DFT results

Formula; Space group; System; Method; Remark; Result
Pt4Cu7; P1; -; DFT (r2SCAN); -; "states at the Fermi level per eV per atom of its element (Pt 5d) 0.58; states at the Fermi level per eV per atom of its element (Cu 3d) 0.13"
MgCd3O4; Pmmm; -; hybrid DFT (HSE06); -; computed band gap 1.28 eV
hafnium diphosphide; P6/mmm, hexagonal; -; r²SCAN+SOC; -; "density of states within about 0.2 eV of the Fermi level 0.566 states/eV per atom; mean Fermi velocity 8.063 10⁵ m/s"
Er2Cu2O5; Pna21; -; DFT (r2SCAN); -; "electron mass (along b) 5.2 m_e; electron mass (along a) 8.7 m_e"
Cs2I6Np; Fm-3m, cubic; -; DFT (r2SCAN); "doubtful; without LO-TO splitting"; top optical phonon 148 cm⁻¹
GeRhTe; Pbca, orthorhombic; fluorine at the tellurium position (F_Te), growth conditions giving the lowest defect formation energy; r²SCAN with HSE06 band edges; further charges may be stable; formation energy with Fermi level in mid gap 1.70 eV
Ag2SiTe3; Cmc2_1, orthorhombic; -; DFT (r2SCAN); signs depend on the cell's orientation; "second-harmonic coefficient (d33) 248 pm/V; second-harmonic coefficient (d31) -114 pm/V; second-harmonic coefficient (d32) -93.3 pm/V"
molybdenum borocarbide; Cmcm, orthorhombic; -; DFT (r2SCAN); Its bands change steeply within kT of the Fermi level, as in a semimetal, so the values depend strongly on where the functional puts the bands' edges; "resistivity at 300 K (a) 35 μΩ cm; resistivity at 300 K (b) 63 μΩ cm; resistivity at 300 K (c) 37 μΩ cm"
Mn3P2Sr; C2/m, monoclinic; -; DFT (r2SCAN); -; "elastic constant (C11) 122 GPa; elastic constant (C12) 33.2 GPa; elastic constant (C13) 23.5 GPa; elastic constant (C22) 113 GPa; elastic constant (C23) 34.5 GPa; elastic constant (C33) 87.0 GPa"
Cu2O6SeSi; P2_1/c, monoclinic; -; HSE06+D3; -; "computed least direct gap 3.99 eV; density 4.54 g/cm³"
AsBePSn; I2_12_12_1, orthorhombic; -; DFT (r2SCAN); -; isochoric specific heat at 298 K 0.361 J/(g K)
GaIn2Mg3; Cmmm, orthorhombic; -; DFT (r2SCAN); -; "unscreened plasma energy of free electrons 9.09 eV; least unscreened plasma energy over polarisations 8.41 eV; lowest plasmon 11.97 eV; plasmonic quality −ε1/ε2 at 633 nm 0.57; sunlight absorbed by an opaque piece 17 %; daylight through a 10 nm film 12 %"